Computed values

- (001)-oriented monoclinic SrRuO$_3$ surface (space group P2$_1$/m, monoclinic), terminated by O over Sr, from the bulk band edges: r2SCAN surface IP 5.01 eV
- tetragonal Ca$_2$MgCu$_3$Ga$_4$ (space group P$\bar{4}$m2, tetragonal): r2SCAN theoretical band gap 0.00 eV
- (110)-oriented triclinic AgMg$_3$Al$_4$(HPO$_4$)$_4$(PO$_4$)$_4$·8H$_2$O surface (space group P1, triclinic): r2SCAN surface energy σ 0.62 J m-2
- triclinic PbU$_3$O$_8$ (space group P$\bar{1}$, triclinic): r2SCAN+U shifted to the HSE06 gap theoretical absorption onset relative to the band gap 0.11 eV, absorption threshold for vertical transitions at α = 10 μm⁻¹ 2.39 eV, direct absorption coefficient at 589 nm 2.8 per μm, ideal solar cell efficiency for a 0.5 μm thick absorber with direct absorption only 21.5 %
- Pnma CaTiO3(100) on R3c LiTaO3(11-20): r2SCAN+rVV10 with HSE06 band edges hole barrier from CaTiO$_3$ into LiTaO$_3$ 0.206 eV, electron barrier from LiTaO$_3$ into CaTiO$_3$ -1.11 eV
- LaCoCuAl5 (space group Imm2): r2SCAN mean atomic volume 17.2 Å3/atom
- HfV2O7 (space group Pa-3), Hf and V on each other's sites, charge: 0: r2SCAN energy required to interchange two atoms on nearby lattice sites 2.74 eV
- cubic PtIn$_8$O$_8$ (space group Fm$\bar{3}$m, cubic), conduction electrons: r2SCAN+SOC Seebeck coefficient (1e+18 cm⁻³ doping, 600 K) -330 μV K⁻¹, Seebeck coefficient (1e+19 cm⁻³ doping, 600 K) -152 μV K⁻¹, Seebeck coefficient (1e+20 cm⁻³ doping, 600 K) -48 μV K⁻¹
- monoclinic BaCaGeSe$_4$ (space group P2$_1$/m, monoclinic): r2SCAN+rVV10 Ca quadrupolar coupling constant C$_Q$ (absolute value) 1.73 MHz, max. NQR freq. (Ca) 0.347 MHz, V$_{zz}$ at the Ge nucleus 1.65 ×10²¹ V/m², germanium electric field gradient (EFG) asymmetry parameter 0.33, Ge quadrupolar coupling constant C$_Q$ (absolute value) 7.81 MHz, max. NQR freq. (Ge) 1.29 MHz
- triclinic CuHf$_2$O$_5$ (space group P$\bar{1}$, triclinic): r2SCAN maximum on-site magnetic moment 0.64 μB, μ$_{0M}$ 0.00 T, energy advantage of parallel spin alignment over the best alternative arrangement -36 meV per magnetic atom
- KYCu2As2 (space group P-3m1): r2SCAN E$_f$ -0.81 eV atom⁻¹
- monoclinic Sc$_{10}$O$_6$Se$_9$ (space group C2/m, monoclinic): r2SCAN+rVV10 magnetic moment 0.00 Bohr magnetons per atom
- (100)-oriented monoclinic Ba$_4$Mn$_3$Hf(PO$_4$)$_8$ surface (space group C2/m, monoclinic): r2SCAN+U surface energy σ 0.95 J m-2
- rhombohedral Sc$_4$Pd$_2$Pt (space group R$\bar{3}$m, rhombohedral): r2SCAN E$_f$ -0.88 eV atom⁻¹
- FrPdTe (space group C2/m): r2SCAN+rVV10 ⟨V$_{Bader}$⟩(Fr) 43.8 Å3, ⟨V$_{Bader}$⟩(Pd) 24.0 Å3, ⟨V$_{Bader}$⟩(Te) 41.8 Å3
- orthorhombic Sr$_2$GaAlSe$_5$ (space group Cmc2$_1$, orthorhombic), Fe$_\text{Ga}$, in the growth that favours it most: r2SCAN+rVV10 with HSE06 band edges formation energy at the VBM for charge state +2 0.83 eV, formation energy at the VBM for charge state +1 0.39 eV, formation energy at the VBM for charge state 0 0.36 eV, formation energy at the VBM for charge state -1 1.80 eV, formation energy at the VBM for charge state -2 4.48 eV
- ZrTi3N4 (space group Cmmm), (010) surface: r2SCAN surface energy σ 1.49 J m-2
- CsBaFe2Br8 (space group P1): r2SCAN+U+rVV10 Cs 5p electron count per atom (filled states) 6.0, centre of gravity of the occupied Cs 5p states with respect to the top of the valence band -7.36 eV, Ba 5p electron count per atom (filled states) 6.0, centre of gravity of the occupied Ba 5p states with respect to the top of the valence band -12.36 eV, Fe 3d electron count per atom (filled states) 6.1, centre of gravity of the occupied Fe 3d states with respect to the top of the valence band -5.08 eV
- Ca2LaPt2PdSn3 (space group Amm2): HSE06 E$_f$ -1.01 eV atom⁻¹
- hexagonal YGaO$_3$ (space group P6$_3$cm, hexagonal): r2SCAN C11 239 GPa, C12 112 GPa, C13 145 GPa, C33 318 GPa, C44 110 GPa
- tetragonal ordered Zr$_3$In$_{0.5}$Al$_{0.5}$ (space group P4/mmm, tetragonal): r2SCAN Re ε$_r$ at 633 nm wavelength 0.67, Im(ε) at 633 nm 21
- monoclinic Cu$_3$TaSeS$_2$Te (space group Cm, monoclinic): PET-OMat-S (machine-learned potential) E$_f$ -0.52 eV atom⁻¹
- ZnMo2O4 (space group Fd-3m), (110) surface, ending in half a plane of MoO2 over ZnMoO2, MoO2 and ZnMoO2: r2SCAN+U position of filled surface states above the valence band edge 0.49 eV, lowest empty surface level below the bottom of the conduction band 1.16 eV, isotropic part of the surface stress tensor (positive for tension) -0.3 N/m
- LiTlInF6 (space group P312): r2SCAN conduction-band effective mass 1.90 m₀
- orthorhombic KSO$_3$Cl (space group Pnma, orthorhombic): r2SCAN conduction-band effective mass 1.90 m₀
- rhombohedral LaCr$_3$(BO$_3$)$_4$ (space group R32, rhombohedral), at 600 K: r2SCAN+U wavenumber below which vibrational modes carry 50% of the heat current 88 1/cm, wavenumber below which vibrational modes carry 90% of the heat current 269 1/cm
- orthorhombic NaSnI$_3$ (space group Cmc2$_1$, orthorhombic): HSE06+D3 theoretical E$_g$^dir 2.71 eV, density 4.72 g/cc, signed distance to the hull of all other phases (positive above) 34 meV atom⁻¹
- cubic Al$_6$Am$_4$PoO$_{12}$ (space group I$\bar{4}$3m, cubic): r2SCAN μ$_{0M}$ 0.79 T
- Si$_{0.0625}$Ge$_{0.9375}$/MgS interface grown on GaAs(110): HSE06+SOC hole barrier from Si$_{0.0625}$Ge$_{0.9375}$ into MgS 3.259 eV, theoretical band gap of Si$_{0.0625}$Ge$_{0.9375}$ 0.736 eV, theoretical band gap of MgS 4.532 eV
- tetragonal Y$_2$BiO$_2$(103) on cubic ZrN(100): r2SCAN+rVV10 work per unit area to separate the interface into two free surfaces 1.45 J m-2, smallest cross-interface atomic separation 2.12 Å, contact potential 1.35 eV
- A15 Ti$_3$Ir, +1% uniaxial strain along [001]: HSE06 DOS near E$_F$ (about ±0.2 eV) 0.789 states/eV per atom, strain energy -0.527 meV atom⁻¹, uniaxial stress (tension positive) -0.769 GPa
- orthorhombic RaNiO$_2$ (space group Cmcm, orthorhombic): r2SCAN+U hole effective mass along c 0.71 m₀, effective mass of holes in the a direction 5.1 m₀, b-axis hole mass m$_h$,b 12 m₀